Calculated properties

r2SCAN + SOC gives free holes in Mg3BiN (Pm-3m, no. 221) (remark: The undoped crystal's own electrons and holes change the coefficient by 10 μV/K or more up to 10¹⁸ per cm³ at 900 K, and the second set's often at heavier doping and lower temperature too. Those values hang on the gap, and on giving electrons and holes the same relaxation time. r2SCAN usually makes a gap too narrow. HSE06 gives these bands a gap of 0.80 eV) a maximum power factor per unit relaxation time (PF/τ) for Seebeck magnitudes ≥ 100 μV/K at 900 K of 21 ×10¹⁰ W/(m K² s).

r2SCAN+rVV10 predicts that CsAgNpS3 (Cmcm, no. 63) has a net magnetization of 0.50 Bohr magnetons per atom.

r2SCAN+SOC gives TaNb5S6 (P-31m, no. 162) (+3% biaxial strain in the (0001) plane) a DOS within ~0.4 eV of E_F of 0.618 states/eV per atom and an average in-plane normal stress (+ tensile, − compressive) of 8.105 GPa.

r2SCAN with HSE06 band edges predicts that F on S's site in Mg4CdS5 (I-4m2) (site 4f at 0 0.5 0.05) has an emission linewidth at room temperature for hole capture by the -1 charge state of 0.52 eV.

HSE predicts that ordered BaAs2.25P0.75 (P1, no. 1) has a formation energy per atom of -0.73 eV per atom.

HSE06 + SOC predicts that mobile electrons in Lu3TlC (Pm-3m, no. 221) has a S (300 K, doping 1e+18 cm⁻³) of -59 uV/K, a S (300 K, doping 1e+19 cm⁻³) of -63 uV/K, a S (300 K, doping 1e+20 cm⁻³) of -68 uV/K and a S (300 K, doping 1e+21 cm⁻³) of -21 uV/K.

r²SCAN gives Ca2InSn (P21/m, no. 11) a 5s-projected electron count per In site in the occupied bands of 1.5, a band center ε_5s − E_F of occupied In states of -5.18 eV, a 5p-projected electron count per In site in the occupied bands of 2.9, a band center ε_5p − E_F of occupied In states of -1.56 eV, a 5s-projected electron count per Sn site in the occupied bands of 1.5 and a band center ε_5s − E_F of occupied Sn states of -7.13 eV.

r2SCAN+rVV10 with HSE06 band edges predicts that Fm-3m CaO(100) on Fm-3m LiF(100) has a VBM of CaO relative to LiF of 3.18 eV and a CBM of CaO relative to LiF of -3.36 eV.

r2SCAN+U predicts that CrRuO4 (I41md, no. 109) has an average volume per atom of 10.2 A^3/atom.

r2SCAN+rVV10 with HSE06 band edges predicts that the baddeleyite-type ZrO2(001)/Pd(111) interface has an electron injection barrier of 1.78 eV.

r²SCAN predicts that Co2Pt (C2/m, no. 12) has a μ_0M of 1.35 T and an electron spin polarisation at ε_F of -68 %.

r2SCAN+rVV10 predicts that RbHfSe2F (P21/m, no. 11) has an energy above hull (E_hull) of 0.0 meV/atom, a cohesive energy per atom of 5.01 eV per atom, a ρ of 5.59 g/cm3 and a formation enthalpy with spin-orbit coupling of -2.248 eV per atom.

r2SCAN+rVV10 with HSE06 band edges predicts that β-Zr2N2S(0001) grown on orthorhombic TaVO5(010) has a VBM of Zr2N2S relative to TaVO5 of 2.83 eV and a CBM of Zr2N2S relative to TaVO5 of 0.76 eV.

r2SCAN+rVV10 shifted to the HSE06 gap gives PbOsF7 (P-1, no. 2) a direct absorption onset at α = 1 μm⁻¹ of 3.60 eV, a calculated E_onset − E_g of 0.07 eV, a direct absorption onset at α = 10 μm⁻¹ of 4.84 eV, an absorption coefficient at 589 nm from direct transitions of 0.00 per μm and a photovoltaic efficiency limit of a 0.5 μm film from direct optical transitions of 0.8 %.

BEEF-vdW predicts that orthorhombic LaGaO3 (Pnma) has a formation energy per atom of -2.68 eV per atom.

r²SCAN predicts that melilite-type Y2Be2SiO7 has an E(VB) − E(VB−1) of 0.00 eV.